{"formula": "TiVN2", "sg": "C2/m, No. 12", "case": "uniaxial strain ∥ [001]: +1.5%", "xc": "CHGNet 0.3.0 (machine-learned potential)", "total energy per atom referenced to zero strain [meV atom⁻¹]": 0.789, "σ_uniaxial (tensile > 0) [GPa]": 1.841}
{"formula": "Sr3GaAlGe2", "sg": "Imm2, No. 44", "xc": "DFT-r2SCAN", "VLT (10 nm film) [%]": 28, "spectral extent of optical hyperbolicity [eV]": 0.47, "average interband contribution to Im(ε) in the 800–2500 nm range": 7.5}
{"formula": "CaLaPd4Ge2", "sg": "P-6m2, No. 187", "xc": "DFT-r2SCAN", "V/N [A^3/atom]": 20.1}
{"formula": "RbBa2Ni2F11", "sg": "I4/mmm, No. 139", "xc": "r2SCAN+U", "T_N [K]": 8.5, "molecular-field ordering temperature [K]": 211, "Weiss temperature [K]": -199, "energy width of the spin-wave spectrum [meV]": 36, "highest magnon speed [km/s]": 21, "smallest spin wave velocity [km/s]": 7.7}
{"formula": "Ir2In9", "sg": "P21/c, No. 14", "xc": "DFT-r2SCAN", "number of electrons in occupied 5d states per Ir atom": 8.1, "centre of gravity of the occupied Ir 5d states with respect to the Fermi energy [eV]": -2.93, "number of electrons in occupied 5s states per In atom": 1.1, "centre of gravity of the occupied In 5s states with respect to the Fermi energy [eV]": -5.60, "number of electrons in occupied 5p states per In atom": 1.9, "centre of gravity of the occupied In 5p states with respect to the Fermi energy [eV]": -3.86}
{"formula": "B19 VPt", "case": "Pt 4f core level, reference: platinum, in space group 225", "xc": "DFT-r2SCAN", "binding energy with respect to E_F [eV]": 72.16, "shift in binding energy [eV]": 1.09, "initial-state term of the binding energy shift ΔE_B [eV]": 0.56, "core-level shift due to final-state effects [eV]": 0.52}
{"formula": "VWZn", "sg": "P3m1", "xc": "DFT-HSE06", "calculated band-gap energy [eV]": 0.00}
{"formula": "Li13In3", "sg": "Fd-3m", "xc": "DFT-r2SCAN", "wavelength of the dip in R(λ) [nm]": 420, "reflectivity at the dip wavelength [%]": 35}
{"formula": "In8Ru(PF6)7F6", "sg": "P-1", "case": "(110) surface", "xc": "DFT-r2SCAN", "specific surface energy [J m-2]": 0.07}
{"formula": "AgAlTe2", "sg": "I-42d", "case": "Al on Te's site", "xc": "DD-RSH-CAM", "remark": "further charges may be stable", "(−2/−1) defect level above the top of the valence band [eV]": 2.35, "(−2/−1) defect level below the bottom of the conduction band [eV]": 0.14}
{"formula": "Co2Pt", "sg": "I41/amd, No. 141", "xc": "r2SCAN + SOC", "MAE/V [MJ/m³]": -5.72, "magnetocrystalline energy [meV per magnetic atom]": -0.67, "μ₀M_spin [T]": 1.31}
{"formula": "monolayer MoSSe (Se side down) on Al(110)", "xc": "r2SCAN+rVV10", "work of adhesion W_adh for rigid separation [J m-2]": 0.597, "sheet-to-surface distance [Å]": 2.63, "work function Φ of the contact [eV]": 4.10}
{"formula": "YH3", "sg": "Fm-3m", "xc": "DFT-r2SCAN", "450 nm reflectance [%]": 39, "550 nm reflectance [%]": 40, "633 nm reflectance [%]": 41, "650 nm reflectance [%]": 41}
{"formula": "Sc2Ag3Sb3", "sg": "Im-3m, No. 229", "xc": "r2SCAN+rVV10", "enthalpy of formation [eV atom⁻¹]": -0.39}
{"formula": "Zr2TeSe", "sg": "P4mm, No. 99", "xc": "DFT-r2SCAN", "enthalpy of formation [eV atom⁻¹]": -1.19}
{"formula": "Ag7Pb3", "sg": "C2/m", "xc": "DFT-HSE06", "V/N [A^3/atom]": 21.1}